compound, space group, theory, result
MnAg7AuCu2, Cm, DFT (r2SCAN), unit-cell volume 355.2 Å³; number of formula units Z 2
AgRu7, Fm-3m, DFT (PBEsol), volume of the unit cell (32 atoms) 437.7 Å³
Al2B2N3P, P-6m2, rev-vdW-DF2, unit cell volume (Z = 1) 121.3 Å³
body-centered cubic germanium, Im-3m, WC, unit cell volume (2 atoms) 36.96 Å³
Ni2Al3, I4/mmm, DFT (r2SCAN), unit cell volume (10 atoms) 124.2 Å³
Er2Fe3Sn5, Ibam, DFT (PBE), cell volume 821.6 Å³; number of formula units Z 4
V5Mo2, I4/mmm, hybrid DFT (HSE06), volume of the conventional unit cell 191.6 Å³; number of atoms in the cell 14
NaYS2, R-3m, DFT (r2SCAN), volume of the conventional unit cell (hexagonal axes) 271.8 Å³; number of atoms in the cell 12